We ran r2SCAN on AsN39Si20Zn20 in P1 and found that its unit cell volume (Z = 1) is 840.0 Å³ and its volume per atom is 10.50 Å³.